Formula	Symmetry	Theory	Net moment per formula unit [μB]
In3RhSc4	P4/mmm, #123	r²SCAN	0.00
Au2RbCsI6	I-4m2, #119	HSEsol	0.00